Calculations on BaGe<sub>2</sub>F (P4/nmm) with PBEsol yield a formation enthalpy of -1.65 eV atom⁻¹.